First-principles data

crystal, space group, functional, result
Rb2WO3(TeO3), R3m, r2SCAN, "cell volume (hexagonal axes, Z = 3) 482.7 Å³"
Fe4BaO7, "P63/m, No. 176", r²SCAN+U, unit-cell volume (Z = 2) 319.4 Å³
Bi3Li12Sb, "Pm-3m, No. 221", LDA, unit cell volume (16 atoms) 278.3 Å³
Hf3BaN4, "P63/mmc, No. 194", r2SCAN, cell volume 215.2 Å³; number of atoms in the cell 16
Mg2Bi2Te5, "P-3m1, No. 164", r²SCAN+rVV10, cell volume V 280.9 Å³; number of formula units Z 1
GeSiC2, "Pmm2, No. 25", PBEsol, unit cell volume 46.50 Å³; number of formula units Z 1
trizinc diantimonide, "Pn-3m, No. 224", r2SCAN, volume of the conventional unit cell 247.7 Å³; number of formula units Z 2; volume per atom 24.77 Å³
half-Heusler CuMgSb, "F-43m, No. 216", r2SCAN, volume of the unit cell 236.8 Å³; number of atoms in the cell 12
MnFeRu2, Imm2, r2SCAN, conventional cell volume 105.3 Å³; number of formula units Z 2
Sn7WO16, Immm, PBEsol, volume of the conventional unit cell (48 atoms) 588.5 Å³; volume per atom 12.26 Å³
CdHg3Sn2Si2P8, C2, SG4, conventional cell volume 731.7 Å³; number of formula units Z 2
PuCoPbO6, "P-31c, No. 163", r²SCAN+U, unit cell volume (Z = 2) 250.7 Å³